Simulation summary

Formula; Symmetry; Method; Result
ScAlO3 perovskite; Pnma; r2SCAN meta-GGA; "C11 460 GPa; C12 159 GPa; C13 140 GPa; C22 324 GPa; C23 140 GPa; C33 414 GPa"
KOH·4H₂O; P2₁/c; r²SCAN+rVV10; C46 -2.3 GPa
NiRh₂Se₄; C2/m; r2SCAN meta-GGA; "C44 63.0 GPa; C55 43.6 GPa; C66 29.0 GPa; C15 -17.7 GPa; C25 9.6 GPa; C35 -3.0 GPa"
CaMn₃O₆; P2₁/c; r²SCAN+U; C46 -2.6 GPa